Calculated properties

We ran EAM (force field) on Ag1 Ti1 (space group Pmma) (ε_biax = +2.4% in the (010) plane) and found that its wavenumber of the lowest-lying optical phonon at the Brillouin zone centre (negative if imaginary) is 55.89 cm⁻¹. We ran r2SCAN meta-GGA on Ga1 Ge1 Yb1 (space group P6_3/mmc) (remark: metallic, and in good metals electrons carry most of the heat) and found that its Pugh ratio (K/G) is 1.62, its compressional wave velocity is 3.63 km/s, its vt is 2.11 km/s, its average acoustic velocity is 2.34 km/s, its characteristic Debye temperature Θ is 253 K and its κph,min is 0.57 W/m-K. When Pt5 Ru1 Ti2 (space group Pbam) is calculated with r2SCAN meta-GGA, the elastic tensor component C11 is 462 GPa, the elastic tensor component C12 is 133 GPa, the elastic tensor component C13 is 195 GPa, the elastic tensor component C22 is 460 GPa, the elastic tensor component C23 is 193 GPa and the elastic tensor component C33 is 403 GPa. We ran r2SCAN meta-GGA on Hf6 In2 Zn1 (space group P-62m) and found that its interband imaginary permittivity ε″ at 3 eV is 11 and its interband imaginary permittivity ε″ at 5 eV is 8.5. We ran DFT-LDA on Ba1 P2 Zr1 (space group R-3m) and found that its average volume per atom is 23.4 A^3/atom. We ran r2SCAN with HSE06 band edges on Cl on O's site in YVO4 (space group Cmcm) (site 8f at 0 0.26 0.06) (remark: further charges may be stable) and found that its ZPL energy for hole capture by the 0 charge state is 3.38 eV, its relaxation energy for hole capture in charge state 0 is 1.20 eV, its average vibrational quantum for hole capture by a center of charge 0 is 73 meV, its lower-bound Huang-Rhys factor for capture of a hole by the defect with charge 0 is 16.4, its classical hole capture barrier from the configuration coordinate diagram (initial charge 0) is 0.98 eV and its Eem (radiative h⁺ capture, initial charge 0) is 2.17 eV. We ran r2SCAN with spin–orbit coupling on At1 Ba2 H3 (space group P-3m1) and found that its magnitude of the valence-band spin splitting is 0.00 meV, its valence-band spin-splitting coefficient α is 0.00 eV Å, its SOC-induced conduction-band spin splitting is 0.00 meV and its coefficient α of the linear-in-k spin splitting in the conduction band is 0.00 eV Å. When Ba3W2O9 (space group R-3c) is calculated with r2SCAN shifted to the HSE06 gap, the long-wavelength refractive index is 2.03, the electronic contribution to the dielectric constant is 4.14, the n at 589 nm is 2.08, the long-wavelength birefringence is 0.103, the optical birefringence at 589 nm is 0.113 and the Abbe no. is 35. When TaFe2Ir (space group P4/mmm) is calculated with r2SCAN meta-GGA, the Ta 5d electron count per atom (filled states) is 4.1, the occupied Ta 5d band centre relative to EF is -3.07 eV, the Fe 3d electron count per atom (filled states) is 6.7, the occupied Fe 3d band centre relative to EF is -2.61 eV, the Ir 5d electron count per atom (filled states) is 8.0 and the occupied Ir 5d band centre relative to EF is -3.66 eV. We ran r2SCAN+rVV10 with HSE06 band edges on a vacant F site in Ba1 F10 Te2 (space group C2/c) (on the 8f position with (x, y, z) = (0.17, 0.1, 0.46)) (remark: further charges may be stable) and found that its ZPL energy for hole capture by the -1 charge state is 3.88 eV, its relaxation energy for hole capture in charge state -1 is 1.34 eV, its average vibrational quantum for hole capture by a center of charge -1 is 43 meV, its lower-bound Huang-Rhys factor for capture of a hole by the defect with charge -1 is 31.0, its classical hole capture barrier from the configuration coordinate diagram (initial charge -1) is 1.21 eV and its Eem (radiative h⁺ capture, initial charge -1) is 2.54 eV. We ran MS-PBEl on Mg2 Pt3 Si1 (space group R-3m) (fixed Mg2Ni3Si cell) and found that its electronic density of states near the Fermi level (within about 0.2 eV) is 0.260 states/eV per atom. We ran PET-OMat-S (machine-learned potential) on Ag1 Cu1 Ge1 Hg1 Te4 (space group Ama2) and found that its Voigt–Reuss–Hill shear modulus is 10.41 GPa, its polycrystalline Young's modulus (Hill) is 28.72 GPa, its ν (Hill average) is 0.379, its polycrystalline longitudinal sound velocity is 2.921 km/s, its shear sound speed (polycrystalline) is 1.288 km/s and its ΘD (elastic) is 136.9 K. We ran r2SCAN+rVV10 on amorphous Ba-doped TiO2 (23 cation % Ba) (remark: a learned potential made the glass) and found that its density (d) is 4.319 g/cm3, its Young modulus is 89.847 GPa, its average cation coordination number is 6.234, its average bond length is 2.218 angstrom and its formation energy is -3.362 eV/atom. We ran r2SCAN meta-GGA on the (100) facet of O12 Pb1 Re2 W2 (space group Fmmm) (terminated at a different atomic plane) and found that its specific surface energy is 1.77 J m⁻². When the Al0.875Ga0.125As0.625Sb0.375/Al0.25Ga0.75As0.4375Sb0.5625 interface (substrate: InP(001)) is calculated with HSE06 with spin–orbit coupling, the band offset CBM(Al0.25Ga0.75As0.4375Sb0.5625) − CBM(Al0.875Ga0.125As0.625Sb0.375) is -0.056 eV, the band offset VBM(Al0.875Ga0.125As0.625Sb0.375) − VBM(Al0.25Ga0.75As0.4375Sb0.5625) is -0.415 eV, the computed Eg(Al0.875Ga0.125As0.625Sb0.375) is 1.511 eV and the computed Eg(Al0.25Ga0.75As0.4375Sb0.5625) is 1.040 eV. When C10H10Cl2 (space group P21) is calculated with r2SCAN+rVV10, the elastic tensor component C44 is 3.4 GPa, the elastic tensor component C55 is 5.6 GPa, the elastic tensor component C66 is 5.7 GPa, the elastic tensor component C15 is 1.1 GPa, the elastic tensor component C25 is 1.6 GPa and the elastic tensor component C35 is -3.7 GPa.